{"formula": "Ti₂LiI₆", "sg": "P-1", "xc": "r2SCAN+U+rVV10 shifted to the HSE06 gap", "theoretical onset above band gap [eV]": 0.13, "onset of direct absorption at 10 per μm [eV]": 3.02, "direct absorption at 589 nm [per μm]": 3.9, "efficiency of an ideal solar cell 0.5 μm thick by direct absorption [%]": 21.8}
{"formula": "Cu₂Bi₅K₃S₁₀", "sg": "Pnnm", "xc": "r2SCAN+rVV10 shifted to the HSE06 gap", "theoretical onset above band gap [eV]": 0.21, "onset of direct absorption at 10 per μm [eV]": 2.92, "direct absorption at 589 nm [per μm]": 0.65, "efficiency of an ideal solar cell 0.5 μm thick by direct absorption [%]": 21.0}
{"formula": "HfSe₄Br₂Cl₄", "sg": "P-1", "xc": "r2SCAN+rVV10 shifted to the HSE06 gap", "theoretical onset above band gap [eV]": 0.06, "onset of direct absorption at 10 per μm [eV]": 2.05, "efficiency of an ideal solar cell 0.5 μm thick by direct absorption [%]": 22.1}
{"formula": "Li4RaP2", "sg": "R-3m", "xc": "r2SCAN shifted to the HSE06 gap", "theoretical onset above band gap [eV]": 0.64, "onset of direct absorption at 10 per μm [eV]": 2.06, "direct absorption at 589 nm [per μm]": 12, "efficiency of an ideal solar cell 0.5 μm thick by direct absorption [%]": 15.2}
{"formula": "IrSe₂", "sg": "Pnma", "xc": "r2SCAN shifted to the HSE06 gap", "theoretical onset above band gap [eV]": 0.42, "onset of direct absorption at 10 per μm [eV]": 1.68, "direct absorption at 589 nm [per μm]": 33, "efficiency of an ideal solar cell 0.5 μm thick by direct absorption [%]": 16.5}
{"formula": "BiAgOSe", "sg": "Pca2₁", "xc": "r2SCAN shifted to the HSE06 gap", "theoretical onset above band gap [eV]": 0.40, "onset of direct absorption at 10 per μm [eV]": 2.34, "direct absorption at 589 nm [per μm]": 2.8, "efficiency of an ideal solar cell 0.5 μm thick by direct absorption [%]": 19.4}
{"formula": "AuMnRbTe₂", "sg": "Cmme", "xc": "r2SCAN+rVV10 shifted to the HSE06 gap", "theoretical onset above band gap [eV]": 0.18, "onset of direct absorption at 10 per μm [eV]": 2.86, "direct absorption at 589 nm [per μm]": 0.00, "efficiency of an ideal solar cell 0.5 μm thick by direct absorption [%]": 10.4}
{"formula": "RhFeZnO₄", "sg": "Imma", "xc": "r2SCAN+U shifted to the HSE06 gap", "theoretical onset above band gap [eV]": 0.28, "onset of direct absorption at 10 per μm [eV]": 3.07, "direct absorption at 589 nm [per μm]": 0.00, "efficiency of an ideal solar cell 0.5 μm thick by direct absorption [%]": 11.9}
{"formula": "Bi₂Au₃KRb₂", "sg": "R-3m", "xc": "r2SCAN+rVV10 shifted to the HSE06 gap", "theoretical onset above band gap [eV]": 0.32, "onset of direct absorption at 10 per μm [eV]": 1.93, "direct absorption at 589 nm [per μm]": 34, "efficiency of an ideal solar cell 0.5 μm thick by direct absorption [%]": 22.4}
{"formula": "FeLa₆Br₁₀", "sg": "P4₁", "xc": "r2SCAN+rVV10 shifted to the HSE06 gap", "theoretical onset above band gap [eV]": 0.07, "onset of direct absorption at 10 per μm [eV]": 1.90, "direct absorption at 589 nm [per μm]": 11, "efficiency of an ideal solar cell 0.5 μm thick by direct absorption [%]": 31.2}
{"formula": "LiTl2TiBr6", "sg": "C2/m", "xc": "r2SCAN+U+rVV10 shifted to the HSE06 gap", "theoretical onset above band gap [eV]": 1.03, "onset of direct absorption at 10 per μm [eV]": 3.69, "direct absorption at 589 nm [per μm]": 0.00, "efficiency of an ideal solar cell 0.5 μm thick by direct absorption [%]": 2.5}
{"formula": "cinnabar-type HgSe", "sg": "P3₂21", "xc": "r2SCAN+rVV10 shifted to the HSE06 gap", "theoretical onset above band gap [eV]": 0.20, "onset of direct absorption at 10 per μm [eV]": 2.68, "direct absorption at 589 nm [per μm]": 3.1, "efficiency of an ideal solar cell 0.5 μm thick by direct absorption [%]": 25.4}
{"formula": "IrNaRb₃O₄", "sg": "C2/c", "xc": "r2SCAN shifted to the HSE06 gap", "theoretical onset above band gap [eV]": 0.03, "onset of direct absorption at 10 per μm [eV]": 3.08, "direct absorption at 589 nm [per μm]": 0.00, "efficiency of an ideal solar cell 0.5 μm thick by direct absorption [%]": 5.8}
{"formula": "Ta₆Ba₁₁S₂₆", "sg": "P1", "xc": "r2SCAN+rVV10 shifted to the HSE06 gap", "theoretical onset above band gap [eV]": 0.28, "onset of direct absorption at 10 per μm [eV]": 2.39, "direct absorption at 589 nm [per μm]": 5.0, "efficiency of an ideal solar cell 0.5 μm thick by direct absorption [%]": 24.0}
{"formula": "HfNiAsO₆", "sg": "P4₂nm", "xc": "r2SCAN+U shifted to the HSE06 gap", "theoretical onset above band gap [eV]": 0.14, "onset of direct absorption at 10 per μm [eV]": 1.68, "direct absorption at 589 nm [per μm]": 40, "efficiency of an ideal solar cell 0.5 μm thick by direct absorption [%]": 26.7}
{"formula": "In₂O₃", "sg": "R-3", "xc": "r2SCAN shifted to the HSE06 gap", "theoretical onset above band gap [eV]": 0.44, "onset of direct absorption at 10 per μm [eV]": 3.89, "direct absorption at 589 nm [per μm]": 0.00, "efficiency of an ideal solar cell 0.5 μm thick by direct absorption [%]": 3.4}
{"formula": "Ti₅Cr₅La₉CaO₃₀", "sg": "P1", "xc": "r2SCAN+U shifted to the HSE06 gap", "theoretical onset above band gap [eV]": 0.13, "onset of direct absorption at 10 per μm [eV]": 1.94, "direct absorption at 589 nm [per μm]": 7.3, "efficiency of an ideal solar cell 0.5 μm thick by direct absorption [%]": 25.2}
{"formula": "HfSc₃Tl₃S₈", "sg": "R-3m", "xc": "r2SCAN shifted to the HSE06 gap", "theoretical onset above band gap [eV]": 1.11, "onset of direct absorption at 10 per μm [eV]": 3.09, "direct absorption at 589 nm [per μm]": 0.050, "efficiency of an ideal solar cell 0.5 μm thick by direct absorption [%]": 6.2}
{"formula": "CaIrB₂O₆", "sg": "R-3", "xc": "r2SCAN shifted to the HSE06 gap", "theoretical onset above band gap [eV]": 0.14, "onset of direct absorption at 10 per μm [eV]": 1.94, "direct absorption at 589 nm [per μm]": 29, "efficiency of an ideal solar cell 0.5 μm thick by direct absorption [%]": 17.2}
{"formula": "MnSn3(PO4)4", "sg": "Pm", "xc": "r2SCAN+U shifted to the HSE06 gap", "theoretical onset above band gap [eV]": 0.82, "onset of direct absorption at 10 per μm [eV]": 3.21, "direct absorption at 589 nm [per μm]": 0.00, "efficiency of an ideal solar cell 0.5 μm thick by direct absorption [%]": 3.3}
{"formula": "cinnabar (HgS)", "sg": "P3221", "xc": "r2SCAN+rVV10 shifted to the HSE06 gap", "theoretical onset above band gap [eV]": 0.36, "onset of direct absorption at 10 per μm [eV]": 3.43, "direct absorption at 589 nm [per μm]": 0.00, "efficiency of an ideal solar cell 0.5 μm thick by direct absorption [%]": 10.7}
{"formula": "AlCrKH₆", "sg": "P-6m2", "xc": "r2SCAN shifted to the HSE06 gap", "theoretical onset above band gap [eV]": 0.00, "onset of direct absorption at 10 per μm [eV]": 1.26, "direct absorption at 589 nm [per μm]": 26, "efficiency of an ideal solar cell 0.5 μm thick by direct absorption [%]": 32.9}
{"formula": "MnCd₂MgTe₄", "sg": "Pmm2", "xc": "r2SCAN+rVV10 shifted to the HSE06 gap", "theoretical onset above band gap [eV]": 0.05, "onset of direct absorption at 10 per μm [eV]": 3.11, "direct absorption at 589 nm [per μm]": 0.00, "efficiency of an ideal solar cell 0.5 μm thick by direct absorption [%]": 13.9}
{"formula": "FeLi₂F₆", "sg": "P4₂/mnm", "xc": "r2SCAN+U shifted to the HSE06 gap", "theoretical onset above band gap [eV]": 0.83, "onset of direct absorption at 10 per μm [eV]": 3.76, "direct absorption at 589 nm [per μm]": 0.00, "efficiency of an ideal solar cell 0.5 μm thick by direct absorption [%]": 3.1}